DFT (r2SCAN) run on bcc K (remark: metallic, and in good metals electrons carry most of the heat) finished: Wiedemann–Franz estimate of κe at T = 300 K = 210 W/m·K, bulk modulus divided by modulus of rigidity = 2.71, longitudinal sound velocity vL = 2.47 km/s, transverse elastic wave velocity vt = 1.23 km/s, mean sound velocity vm = 1.38 km/s, Debye temperature = 97 K, lower limit of lattice thermal conductivity = 0.15 W/m·K; vs lab value: longitudinal speed of sound 2600 m/s (bcc, 293 K), transverse speed of sound 1230 m/s (bcc), Debye temperature 100 K
DFT (r2SCAN) run on cubic Lu4Ir7Ge6 in Im-3m (remark: metallic, and in good metals electrons carry most of the heat) finished: Wiedemann–Franz estimate of κe at T = 300 K = 19 W/m·K, bulk modulus divided by modulus of rigidity = 1.67, longitudinal sound velocity vL = 4.76 km/s, transverse elastic wave velocity vt = 2.74 km/s, mean sound velocity vm = 3.05 km/s, Debye temperature = 355 K, lower limit of lattice thermal conductivity = 0.87 W/m·K
DFT (r2SCAN) run on monoclinic Ag3Al5 in Cm (remark: metallic, and in good metals electrons carry most of the heat) finished: Wiedemann–Franz estimate of κe at T = 300 K = 100 W/m·K, bulk modulus divided by modulus of rigidity = 2.36, longitudinal sound velocity vL = 5.21 km/s, transverse elastic wave velocity vt = 2.71 km/s, mean sound velocity vm = 3.03 km/s, Debye temperature = 356 K, lower limit of lattice thermal conductivity = 0.92 W/m·K
DFT (r2SCAN) run on tetragonal TiV2N in P4/nmm (remark: metallic, and in good metals electrons carry most of the heat) finished: Wiedemann–Franz estimate of κe at T = 300 K = 18 W/m·K, bulk modulus divided by modulus of rigidity = 2.12, longitudinal sound velocity vL = 7.50 km/s, transverse elastic wave velocity vt = 4.04 km/s, mean sound velocity vm = 4.51 km/s, Debye temperature = 590 K, lower limit of lattice thermal conductivity = 1.7 W/m·K
DFT (r2SCAN) run on tetragonal Ba2Ga7Sn in P-4m2 (remark: metallic, and in good metals electrons carry most of the heat) finished: Wiedemann–Franz estimate of κe at T = 300 K = 40 W/m·K, bulk modulus divided by modulus of rigidity = 1.63, longitudinal sound velocity vL = 3.88 km/s, transverse elastic wave velocity vt = 2.26 km/s, mean sound velocity vm = 2.50 km/s, Debye temperature = 260 K, lower limit of lattice thermal conductivity = 0.57 W/m·K
DFT (r2SCAN) run on tetragonal Zr4TiAg in P4/mmm (remark: metallic, and in good metals electrons carry most of the heat) finished: electronic thermal conductivity at 300 K from the Wiedemann–Franz law (PBEsol) = 8.2 W/m·K, bulk modulus divided by modulus of rigidity = 2.92, longitudinal sound velocity vL = 4.60 km/s, transverse elastic wave velocity vt = 2.23 km/s, mean sound velocity vm = 2.51 km/s, Debye temperature = 269 K, lower limit of lattice thermal conductivity = 0.65 W/m·K
DFT (r2SCAN) run on Heusler Ru2MnGe (remark: metallic, and in good metals electrons carry most of the heat) finished: electronic thermal conductivity at 300 K from the Wiedemann–Franz law (PBEsol) = 18 W/m·K, bulk modulus divided by modulus of rigidity = 1.86, longitudinal sound velocity vL = 6.29 km/s, transverse elastic wave velocity vt = 3.52 km/s, mean sound velocity vm = 3.92 km/s, Debye temperature = 492 K, lower limit of lattice thermal conductivity = 1.3 W/m·K
DFT (r2SCAN) run on trigonal LaSc3Al8 in P3m1 (remark: metallic, and in good metals electrons carry most of the heat) finished: Wiedemann–Franz estimate of κe at T = 300 K = 23 W/m·K, bulk modulus divided by modulus of rigidity = 1.37, longitudinal sound velocity vL = 6.87 km/s, transverse elastic wave velocity vt = 4.18 km/s, mean sound velocity vm = 4.62 km/s, Debye temperature = 514 K, lower limit of lattice thermal conductivity = 1.2 W/m·K